DFT results

Formula  Symmetry  Functional  Enthalpy of formation [eV per atom]
LiNi2AtO6  R3  r2SCAN+U  -1.0